TiCoPtAl (space group F-43m, cubic), +2.4% axial strain in the [001] direction; WC; orbital moment of the most magnetic element 0.024 μB; energy relative to the unstrained cell -1.046 meV/atom; uniaxial stress, positive in tension -0.875 GPa
D03 Fe3Al; r²SCAN (remark: doubtful); orbital moment of the most magnetic element 0.062 μB